{"formula": "orthorhombic LiMnPO", "sg": "No. 51", "xc": "DFT-PBEsol", "enthalpy of formation [eV atom⁻¹]": -1.17}
{"formula": "SrPtGa", "sg": "P63/mmc", "xc": "DFT-r2SCAN", "hyperbolic bandwidth [eV]": 0.74, "interband ε2 averaged over 800–2500 nm": 14}
{"formula": "tetragonal La2Pt3CuAs4", "sg": "No. 115", "xc": "DFT-r2SCAN", "imaginary dielectric function ε2 (interband only) at 0.5 eV": 49, "imaginary dielectric function ε2 (interband only) at 0.75 eV": 42, "imaginary dielectric function ε2 (interband only) at 1 eV": 31, "imaginary dielectric function ε2 (interband only) at 1.25 eV": 19, "imaginary dielectric function ε2 (interband only) at 1.5 eV": 16, "imaginary dielectric function ε2 (interband only) at 2 eV": 13}
{"formula": "InAl4PAs4", "sg": "Imm2", "case": "Mg substituting for Al (site 2 of 4), 1 in 20", "xc": "PET-OMat-S (machine-learned potential)", "substitution energy [eV]": 0.36}
{"formula": "high-temperature monoclinic BiPO4", "xc": "DFT-r2SCAN", "average on-site IFC (Bi) [N/m]": 183, "average on-site IFC (P) [N/m]": 970, "average on-site IFC (O) [N/m]": 315}
{"formula": "tetragonal SrAgAu2Al", "sg": "No. 119", "xc": "DFT-r2SCAN", "ε1 at 633 nm": -17, "Im(ε) at 633 nm": 14}
{"formula": "monoclinic Cu2Ag2Au5", "sg": "No. 12", "xc": "DFT-r2SCAN", "N(EF) including spin-orbit coupling [per eV per atom]": 0.27}
{"formula": "stannite CuZn2GaSe4(110)", "sg": "No. 121", "xc": "r2SCAN+rVV10", "E_vac − E_CBM (semilocal DFT) [eV]": 4.27, "surface ionization potential (semilocal DFT) [eV]": 5.35}
{"formula": "tetragonal CrSb2F", "sg": "No. 139", "xc": "DFT-HSE06", "calculated Eg [eV]": 0.00}
{"formula": "tetragonal Cs4Mn3Cl10", "sg": "No. 139", "xc": "r2SCAN+U+rVV10", "enthalpy of formation [eV atom⁻¹]": -2.02}
{"formula": "orthorhombic Sr4NiSn8", "sg": "No. 25", "xc": "DFT-r2SCAN", "resistivity–mean free path product along the worst axis [×10⁻¹⁶ Ω m²]": 142}
{"formula": "rhombohedral CaSeF6", "sg": "No. 148", "case": "conduction-band electrons", "xc": "HSE06 + SOC", "(S²σ/τ)_max at T = 300 K [×10¹⁰ W/(m K² s)]": 16, "(S²σ/τ)_max at T = 600 K [×10¹⁰ W/(m K² s)]": 21, "(S²σ/τ)_max at T = 900 K [×10¹⁰ W/(m K² s)]": 19}
{"formula": "triclinic Na3InI2Cl4", "sg": "No. 2", "xc": "DFT-r2SCAN", "atomic volume [A^3/atom]": 29.5}
{"formula": "orthorhombic YBO3", "sg": "No. 40", "xc": "DFT-r2SCAN", "principal component of the electric field gradient at the yttrium site [×10²¹ V/m²]": -11.1, "ηQ(Y)": 0.91, "principal component of the electric field gradient at the boron site [×10²¹ V/m²]": 2.72, "ηQ(B)": 0.03, "abs(CQ) for B [MHz]": 2.67, "B NQR frequency ν_NQR (highest line) [MHz]": 1.33}
{"formula": "tetragonal MgHfPt2Sb2", "sg": "No. 122", "xc": "r2SCAN + SOC", "remark": "The undoped crystal's own electrons and holes change the coefficient by 10 μV/K or more up to 10¹⁹ per cm³ at 300 K, up to 10¹⁹ at 600 K and up to 10²⁰ at 900 K, and the second set's often at heavier doping and lower temperature too. Those values hang on the gap, and on giving electrons and holes the same relaxation time. HSE06 gives these bands a gap of 0.07 eV", "equilibrium electron-hole pair density of the undoped crystal at 300 K [cm⁻³]": 1e+18, "equilibrium electron-hole pair density of the undoped crystal at 600 K [cm⁻³]": 5.9e+18, "equilibrium electron-hole pair density of the undoped crystal at 900 K [cm⁻³]": 1.7e+19}
{"formula": "rhombohedral Hg3MnBr8", "sg": "No. 166", "xc": "r2SCAN+U+rVV10", "5d orbital population per Hg atom (occupied states)": 10, "occupied Hg 5d band center relative to the valence band maximum [eV]": -5.73, "3d orbital population per Mn atom (occupied states)": 5.2, "occupied Mn 3d band center relative to the valence band maximum [eV]": -3.15, "4p orbital population per Br atom (occupied states)": 5.5, "occupied Br 4p band center relative to the valence band maximum [eV]": -1.84}